tetragonal CdCoRuV (P4mm) by AM05 (remark: doubtful) -> average band velocity magnitude at EF 2.355 10⁵ m/s